Calculated properties

formula & space group & method & result \\
\hline
C16H8Ag2F6N2O4 & C2/c & r²SCAN+rVV10 & elastic constant (C46) -2.1 GPa \\
Ag8SnSe6 & Pmn2_1 & DFT-r2SCAN & electrons per atom (filled shells, Ag 4d) 9.8; band centre from the valence band top (filled shells, Ag 4d) -3.57 eV; electrons per atom (filled shells, Sn 5s) 1.3; band centre from the valence band top (filled shells, Sn 5s) -8.37 eV; electrons per atom (filled shells, Sn 5p) 2.1; electrons per atom (filled shells, Se 4p) 4.8 \\